First-principles data

We ran r2SCAN on In5Ga2Sn4 (space group P2/m, monoclinic) and found that its imaginary dielectric function ε_2 (interband only) at 3 eV is 6.0 and its imaginary dielectric function ε_2 (interband only) at 5 eV is 1.2.
We ran r2SCAN on Zr2Ni3Sn2 (space group R3m, rhombohedral) and found that its bulk elastic modulus is 141 GPa.